Computed values

formula	symmetry	method	theoretical band gap [eV]
Cu2RuSc3	P4/mmm	DFT-r2SCAN	0.0
Au7CuPd	P-31m	DFT-PBEsol	0.0